Calculated properties

Q: What does r²SCAN give for Fe2VGa (Fm-3m)?
A: The ΔEf is -0.16 eV per atom.

Q: What does r²SCAN give for FeNi3Cu4 (C2/m)?
A: The density of states at the Fermi energy is 0.56 per eV per atom.

Task: estimate the LDA result for InAl2AsSb2 (Cm).
Answer: ΔEf -0.21 eV per atom

Task: estimate the r²SCAN with HSE06 band edges result for Ti-site Ta (TaTi) in BaTi2O5 (barium dititanate) (Pnma) (direct coordinates 0.27 0.25 0.9, Wyckoff symbol 4c) (remark: further charges may be stable).
Answer: ZPL energy for hole capture by the 0 charge state 4.02 eV, Franck–Condon shift for hole capture at charge 0 0.63 eV, mean phonon energy of the q → q + 1 hole-capture transition with q = 0 81 meV, lower bound to the Huang-Rhys S factor for hole capture at a centre in charge state 0 7.8, classical barrier ΔEb for non-radiative hole capture in the 0 charge state 4.59 eV and emission peak energy for radiative hole capture in charge state 0 3.39 eV

Q: What does r²SCAN give for PdZrF6 (R-3)?
A: The maximum integrated spin magnetization within an atomic sphere is 1.47 Bohr magnetons.

Q: What does r²SCAN+U give for Fe2(HPO3)3 (P63/m) (at 300 K)?
A: The volumetric heat capacity at constant volume is 1.98 MJ/(m³ K).

Task: estimate the r²SCAN result for Y3Pt5Si (Imma).
Answer: small-sphere absorption in water over the 400–700 nm range 18 μm²/μm³ and small-sphere absorption in water over the 700–1350 nm range 5.9 μm²/μm³

Task: estimate the r²SCAN result for Ca2AgGa2 (C2/m).
Answer: silver electric field gradient (Vzz) 6.52 ×10²¹ V/m² and (Vxx − Vyy)/Vzz at the Ag site 0.64